Calculated properties

1. trigonal vanadium tantalum hafnium carbide (VTa4HfC6) (space group No. 164): DFT-r2SCAN energy of formation -0.78 eV per atom
2. rhombohedral lithium manganese chromium oxide (LiMn3CrO8) (space group No. 160): r²SCAN+U magnetisation 1.03 T